DFT results

1. amorphous Hf-Sc-Al-O (cation ratio Hf:Sc:Al = 58:23:19): r2SCAN+rVV10 (remark: a learned potential made the glass) harmonic heat capacity (100 K) 0.135 J/(g K), harmonic heat capacity (150 K) 0.209 J/(g K), harmonic heat capacity (200 K) 0.269 J/(g K), harmonic heat capacity (250 K) 0.315 J/(g K), harmonic heat capacity (300 K) 0.348 J/(g K), harmonic heat capacity (400 K) 0.392 J/(g K)
2. ZrSnO₄ [I4̄m2]: r2SCAN mean Bader basin volume (Zr) 10.6 Å³, mean Bader basin volume (Sn) 10.3 Å³, mean Bader basin volume (O) 15.9 Å³
3. Ca₂MgAu₄Ga₃ [P4̄m2]: PBEsol density of states within about 0.2 eV of the Fermi level 0.442 states/eV per atom
4. YB₂(101̄1) grown on Y₅Si₃(101̄0): r2SCAN+rVV10 work of separation 2.36 J/m², shortest distance across 2.02 Å, contact potential -1.07 eV